monoclinic Ca5Mn8O24Sr3 (No. 6) by DFT-r2SCAN -> density 5.08 g/cm³, energy above competing phases 31 meV/atom, cohesive energy 5.34 eV/atom
trigonal CGe (No. 156) by DFT-HSE06 -> density 5.930 g/cm³, mean distance to the nearest neighbour 1.974 Å, lattice constant a 3.222 Å, lattice constant c 36.90 Å, mean distance from the Ge site to its 4 nearest neighbours 1.974 Å
tetragonal AgGa2PSe2 (No. 119) by DFT-r2SCAN -> density 5.195 g/cm³, mean distance to the nearest neighbour 2.435 Å, lattice constant a 3.909 Å, lattice constant c 18.25 Å, mean distance from the Ga site to its 4 nearest neighbours 2.400 Å
glassy Si0.62P0.3Y0.08O2.11 by r2SCAN+rVV10 (remark: a learned potential made the glass) -> density 2.52 g/cm³